First-principles data

crystal; symmetry; case; experimental value; functional; result
(010)-oriented WO3 surface; Pnma; -; WO3 (P21/c): surface electron affinity = 6.4 eV; r²SCAN+rVV10; "surface ionization potential (semilocal DFT) 9.01 eV; E_vac − E_CBM (semilocal DFT) 7.32 eV"
Ta3VMoSe10; R3m; -; -; HSE06; calculated energy band gap 0.00 eV
TiTa5C6; C2/m; -; -; r2SCAN; "3d-projected local density of states at the Fermi level per eV per titanium atom 0.61; 5d-projected local density of states at the Fermi level per eV per tantalum atom 0.42; 2p-projected local density of states at the Fermi level per eV per carbon atom 0.14"
tetragonal SrZrO3; I4/mcm; (110) surface, ending in O over Zr2O2, from the bulk band edges; -; HSE06; surface IP 6.55 eV